{"compound": "Cd4SSe2Te", "space_group": "R3m", "method": "r2SCAN", "unit cell volume (hexagonal axes) [Å³]": 564.4, "number of formula units Z": 3}
{"compound": "vanadium(IV) oxide(M2)", "space_group": "C2/m", "method": "r2SCAN+U", "unit cell volume [Å³]": 237.1, "number of formula units Z": 8}